Simulation summary

[r²SCAN] TiNb6Rh2 (C2/m): unscreened Drude plasma energy = 4.14 eV, lowest bare plasma energy over all polarisations = 3.87 eV, first (lowest) plasmon energy = 12.64 eV, plasmonic quality factor −ε_1/ε_2 at 633 nm = 0.43, α_s (opaque sample) = 31 %, daylight transmission at 10 nm thickness = 15 %
[r²SCAN] Hf2PtN (Cmcm): unscreened Drude plasma energy = 4.19 eV, lowest bare plasma energy over all polarisations = 2.99 eV, first (lowest) plasmon energy = 15.07 eV, α_s (opaque sample) = 45 %, daylight transmission at 10 nm thickness = 26 %, hyperbolic spectral bandwidth Δ(ħω) = 0.00 eV